Simulation summary

Within GGA-PBEsol, TaNbO5 (space group Cm) is found to have a formation energy from the elements of -2.7 eV atom⁻¹.

Within r2SCAN+rVV10, Y4Te3S4 (space group C2/m) is found to have a formation energy from the elements of -2.0 eV atom⁻¹.

CaMgLa2O5 (space group Immm) was studied in r2SCAN meta-GGA, where its formation energy from the elements equals -3.3 eV atom⁻¹.

CeCoOSe2 (space group C2/m) was studied in r2SCAN meta-GGA, where its formation energy from the elements equals -1.8 eV atom⁻¹.

Within GGA-PBEsol, C15 TaV2 (space group Fd-3m) is found to have a formation energy from the elements of -0.1 eV atom⁻¹.

Within r2SCAN+rVV10, ordered TlCd0.5Zn0.5Br3 (space group P1) is found to have a formation energy from the elements of -1.0 eV atom⁻¹.

TaSi (space group Pnma) was studied in HSE06 hybrid DFT (remark: doubtful: it includes the strain energy of another functional's geometry), where its formation energy from the elements equals -0.5 eV atom⁻¹.

BaP3 (space group P21/c) was studied in r2SCAN+rVV10, where its formation energy from the elements equals -0.8 eV atom⁻¹.

Hf2MoCu (space group Fm-3m) was studied in r2SCAN meta-GGA, where its formation energy from the elements equals -0.1 eV atom⁻¹.

Within r2SCAN meta-GGA, MgPdTe (space group Pnma) is found to have a formation energy from the elements of -0.7 eV atom⁻¹.

Ti2Si (space group P63/mmc) was studied in r2SCAN meta-GGA, where its formation energy from the elements equals -0.7 eV atom⁻¹.

KInGa2Br8 (space group P-3) was studied in r2SCAN+rVV10, where its formation energy from the elements equals -1.1 eV atom⁻¹.

Ni5AlSe (space group P4/mmm) was studied in r2SCAN meta-GGA, where its formation energy from the elements equals -0.3 eV atom⁻¹.

Y6AuSe5 (space group C2/m) was studied in SOGGA (remark: doubtful: it includes the strain energy of another functional's geometry), where its formation energy from the elements equals -1.7 eV atom⁻¹.

URh5Al2 (space group I4/mmm) was studied in r2SCAN meta-GGA, where its formation energy from the elements equals -0.9 eV atom⁻¹.

Within GGA-PBEsol, SrTa2SO5 (space group Cm) is found to have a formation energy from the elements of -2.7 eV atom⁻¹.